crystal & space group & method & cell volume V [Å³] & number of atoms in the cell \\
\hline
orthorhombic CuHf$_2$Si$_4$ & Cmcm, orthorhombic & PBEsol & 426.4 & 28 \\